DFT results

Task: estimate the DFT-r2SCAN result for Nd2PdPb [I4/mmm].
Answer: volume of the unit cell (16 atoms) 439.5 Å³ and volume per atom 27.47 Å³

Q: What does DFT-r2SCAN give for HfNb4GeB2 [I4/mcm]?
A: The unit-cell volume (32 atoms) is 471.4 Å³ and the volume per atom is 14.73 Å³.

Q: What does DFT-r2SCAN give for Cu2Ga2TeSe3 [C2]?
A: The unit cell volume (16 atoms) is 369.8 Å³.

Task: estimate the rev-vdW-DF2 result for W2MoReS8 [P-6m2].
Answer: volume of the conventional unit cell (Z = 1) 214.7 Å³

Task: estimate the DFT-r2SCAN result for AlIrO3 [Pc].
Answer: volume of the conventional unit cell 792.8 Å³ and number of formula units Z 16

Task: estimate the DFT-PBEsol result for TiRuIrGa [F-43m].
Answer: cell volume (16 atoms) 220.8 Å³

Q: What does MACE-MPA-0 (machine-learned potential) give for cobalt trifluoride [Pm-3m]?
A: The unit cell volume is 57.89 Å³, the number of formula units Z is 1 and the volume per atom is 14.47 Å³.

Task: estimate the r2SCAN+SOC result for La2Cu2GeSi [P4mm].
Answer: unit cell volume 129.0 Å³ and number of atoms in the cell 6

Q: What does DFT-r2SCAN give for SrPdF6 [R-3m]?
A: The unit cell volume (hexagonal axes, Z = 3) is 313.4 Å³.

Task: estimate the DFT-r2SCAN result for PtPd8 [I4/mmm].
Answer: unit cell volume (Z = 2) 270.0 Å³

Q: What does DFT-r2SCAN give for alpha-tin?
A: The volume of the conventional unit cell is 282.9 Å³, the number of atoms in the cell is 8 and the volume per atom is 35.36 Å³.

Q: What does DFT-PBEsol give for TaTi2Co9 [P-3m1]?
A: The conventional cell volume (Z = 1) is 134.1 Å³.

Q: What does Stillinger-Weber (force field) give for zinc telluride [R3m]?
A: The volume of the unit cell (hexagonal axes) is 681.4 Å³ and the number of formula units Z is 12.

Task: estimate the DFT-r2SCAN result for PbS2 [Pnnm].
Answer: unit cell volume (6 atoms) 168.7 Å³

Task: estimate the r2SCAN+U result for Fe2MoO6 [P2/c].
Answer: cell volume (36 atoms) 452.9 Å³

Q: What does DFT-PBEsol give for zirconium germanate [Cmmm]?
A: The unit cell volume is 133.5 Å³ and the number of atoms in the cell is 12.

Q: What does r2SCAN+rVV10 give for Ca2(O2)F2 [C2/m]?
A: The conventional cell volume (Z = 2) is 154.8 Å³.

Task: estimate the PET-OMat-S (machine-learned potential) result for CaSn3Se4 [Cmmm].
Answer: volume of the conventional unit cell 445.1 Å³, number of atoms in the cell 16 and volume per atom 27.82 Å³

Q: What does DFT-r2SCAN give for Ti3Te4 [C2/m]?
A: The unit cell volume (14 atoms) is 340.7 Å³.

Q: What does PET-OMAD-S+D3(BJ) (machine-learned potential) give for CsMgAgS2 [Cmme]?
A: The cell volume V is 489.9 Å³ and the number of atoms in the cell is 20.

Task: estimate the DFT-r2SCAN result for TiMo3N4 [P-6m2].
Answer: conventional cell volume 79.28 Å³ and number of atoms in the cell 8

Q: What does r2SCAN+rVV10 give for NaLiTlCl3 [P21/m]?
A: The volume of the unit cell (Z = 2) is 302.0 Å³.

Q: What does DFT-PBEsol give for AuGaSe2 [Pna21]?
A: The volume of the conventional unit cell (Z = 4) is 387.0 Å³ and the volume per atom is 24.19 Å³.

Q: What does DFT-HSE06 give for lanthanum trihydride [Pm-3m]?
A: The volume of the unit cell (4 atoms) is 98.96 Å³ and the volume per atom is 24.74 Å³.